BiLaO4 [P21/c, No. 14] was studied in DFT (r2SCAN), where its mean La on-site force constant equals 178 N/m, its mean Bi on-site force constant equals 422 N/m and its mean O on-site force constant equals 155 N/m.
Sr5As4 [Cmce] was studied in r2SCAN+rVV10, where its mean Sr on-site force constant equals 69 N/m and its mean As on-site force constant equals 80 N/m.
Within r2SCAN+rVV10, AgAl2CuTe4 [I-4, No. 82] is found to have a mean Ag on-site force constant of 59 N/m, a mean Cu on-site force constant of 61 N/m, a mean Al on-site force constant of 135 N/m and a mean Te on-site force constant of 128 N/m.
Within DFT (r2SCAN), Ge2LaO7Sc [C2, No. 5] is found to have a mean La on-site force constant of 211 N/m, a mean Sc on-site force constant of 243 N/m, a mean Ge on-site force constant of 572 N/m and a mean O on-site force constant of 244 N/m.